Calculated properties

Formula; Space group; Functional; Result
CuCd3; Pm-3m; r2SCAN; unit-cell volume (Z = 1) 73.30 Å³
Rb4NaIn2TaSe8; P42/nmc; r²SCAN+rVV10; unit cell volume (Z = 2) 966.1 Å³
BaPb3I8; R-3m; r²SCAN+rVV10; unit cell volume (hexagonal axes, 36 atoms) 1600 Å³
Y2Al3; Cmcm; PBEsol; unit cell volume (Z = 4) 434.7 Å³